* Y$_{4}$Sn$_{2}$N [I4/mmm]: r²SCAN D(E$_{F}$) 0.75 per eV per atom
* NbAs [P6$_{3}$/mmc]: r²SCAN D(E$_{F}$) 0.45 per eV per atom
* Sm2Ru3Si5 [P4/mnc]: r²SCAN D(E$_{F}$) 0.26 per eV per atom
* TaNiIr [C2/m]: r²SCAN D(E$_{F}$) 0.54 per eV per atom
* Na3Mn2PuSe6 [C2/m]: r²SCAN D(E$_{F}$) 0.28 per eV per atom
* NbSn5 [Pmma]: r²SCAN D(E$_{F}$) 0.45 per eV per atom
* Rh$_{5}$Zn$_{4}$Sn [P4/mmm]: r²SCAN D(E$_{F}$) 0.30 per eV per atom
* MoPt$_{2}$ [Cmcm]: r²SCAN D(E$_{F}$) 0.69 per eV per atom
* MnN [F$\bar{4}$3m]: r²SCAN D(E$_{F}$) 0.69 per eV per atom
* BaSr$_{3}$Pt$_{8}$ [R3m]: r²SCAN D(E$_{F}$) 0.58 per eV per atom
* Nd$_{2}$ScSi$_{2}$ [P4/mbm]: r²SCAN D(E$_{F}$) 0.59 per eV per atom
* Y$_{3}$Cu$_{2}$Al$_{9}$ [Immm]: r²SCAN D(E$_{F}$) 0.26 per eV per atom
* Sr2AgGa3 [Pmm2]: r²SCAN D(E$_{F}$) 0.29 per eV per atom
* Cs$_{5}$NiAs$_{2}$ [Cmcm]: r2SCAN+rVV10 D(E$_{F}$) 0.098 per eV per atom
* rhombohedral DyCo12B6 [R-3m]: r²SCAN D(E$_{F}$) 0.58 per eV per atom
* BaIr$_{2}$Si$_{2}$ [Fddd]: r²SCAN D(E$_{F}$) 0.52 per eV per atom
* HfZr$_{2}$C$_{2}$ [Immm]: r²SCAN D(E$_{F}$) 0.44 per eV per atom
* NiPd6In5 [Immm]: r²SCAN D(E$_{F}$) 0.39 per eV per atom
* Ba$_{2}$Ti$_{2}$O$_{5}$ [P4/mmm]: r2SCAN+U D(E$_{F}$) 0.13 per eV per atom
* HfCoC [P$\bar{6}$2m]: r²SCAN D(E$_{F}$) 0.21 per eV per atom
* Mn$_{2}$PdZn$_{9}$ [C2/m]: r²SCAN D(E$_{F}$) 0.37 per eV per atom
* La6PtAs2 [P-62m]: r2SCAN+rVV10 D(E$_{F}$) 0.79 per eV per atom
* La2MgAl3 [P63/mmc]: r²SCAN D(E$_{F}$) 0.47 per eV per atom
* La$_{4}$Cu$_{3}$O$_{4}$S$_{4}$ [I$\bar{4}$2m]: r²SCAN D(E$_{F}$) 0.43 per eV per atom